Computed values

1. Fe2CoP6 in P-1, wavelength: 248: HSE06 with independent particles absorption coefficient α at λ = 248 nm from the HSE06 band structure 149.97 per μm, HSE06 high-frequency dielectric constant in the independent-particle approximation 14.70